First-principles data

compound  symmetry  functional  remark  magnetic moment per formula unit [μB]
VMnCa2O6  P4/mmm, tetragonal  PBEsol  another spin order may be lower  2.70
TiHfCl6  P-31m, trigonal  EV93  doubtful: the k-mesh, or the interpolation on it, may be too coarse; another spin order may be lower  0.57
AgI (silver monoiodide)  P4/nmm, tetragonal  HSE06+D3  -  0.00
Ca2SnSe3  Imm2  r²SCAN  -  0.00